Computed values

Nb2CoCu [I4/mmm, No. 139] by HSE -> cell volume (Z = 4) 230.0 Å³
Ca5N2Se2 [C2/m] by r2SCAN+D4 -> conventional cell volume (Z = 2) 389.2 Å³
ThAu2In [Fm-3m] by GGA-PBE -> unit cell volume (16 atoms) 370.9 Å³
In4GaAlAs2P4 [Cm] by LAK -> unit cell volume (Z = 2) 615.1 Å³
Cu3ZnS4 [P3m1, No. 156] by r²SCAN -> volume of the conventional unit cell 142.6 Å³, number of formula units Z 1
Ag5FBr4 [I4/mmm, No. 139] by GGA-PBEsol -> unit cell volume (20 atoms) 452.5 Å³
SrLuAuS3 [Cmcm, No. 63] by r²SCAN -> cell volume (24 atoms) 535.0 Å³
Li3Pb [Fm-3m] by MACE-MPA-0 (machine-learned potential) -> volume of the unit cell 307.0 Å³, number of atoms in the cell 16
NiCuIn2 [P-6m2] by GGA-PBEsol -> volume of the unit cell (Z = 1) 65.96 Å³
UPt2Al3 [P6/mmm, No. 191] by GGA-PBEsol (remark: not the ground state) -> unit cell volume 102.4 Å³, number of atoms in the cell 6
Cu16Cd8Sn7TcTe24Se8 [Cm, No. 8] by r2SCAN+rVV10 -> cell volume (Z = 2) 3584 Å³, volume per atom 28.00 Å³
SrAg5 [P6/mmm] by AM05 -> cell volume 127.9 Å³, number of formula units Z 1
LiAsTeO6 [R3, No. 146] by r²SCAN -> unit-cell volume (hexagonal axes) 267.8 Å³, number of atoms in the cell 27, volume per atom 9.920 Å³
Al4PAsSb2 [I-42m, No. 121] by GGA-PBEsol -> conventional cell volume 807.7 Å³, number of formula units Z 4
MgH2OCl2 [Pnma] by r²SCAN -> volume of the conventional unit cell (Z = 4) 363.3 Å³
LiAgMn2TiSe6 [P312, No. 149] by MACE-MPA-0 (machine-learned potential) -> unit cell volume (Z = 1) 227.8 Å³
Ti4CO4 [P-3, No. 147] by r2SCAN+rVV10 -> cell volume V (Z = 3) 275.1 Å³, volume per atom 10.19 Å³
SnSb2O7 [C222_1, No. 20] by r2SCAN+rVV10 -> cell volume V (40 atoms) 468.8 Å³
Cs2Mg3Br8 [C2/m, No. 12] by r2SCAN+rVV10 -> unit cell volume 896.7 Å³, number of formula units Z 2
Si2H4Cl3 [P1] by PBE+D3 -> unit cell volume (18 atoms) 341.5 Å³
ordered Zn0.4Cd0.6Se0.6Te0.4 [R3m, No. 160] by SevenNet-0 (machine-learned potential) -> unit cell volume (hexagonal axes, 30 atoms) 890.4 Å³, volume per atom 29.68 Å³
Mg4GeSe3S2 [Cm, No. 8] by MACE-MPA-0 (machine-learned potential) -> cell volume V 405.6 Å³, number of atoms in the cell 20, volume per atom 20.28 Å³
RbZnInAs2 [Pnma, No. 62] by HSE06+D3 -> cell volume V 494.2 Å³, number of atoms in the cell 20, volume per atom 24.71 Å³
Hf3Pd2Si3 [Cmcm, No. 63] by r²SCAN -> unit cell volume (32 atoms) 524.8 Å³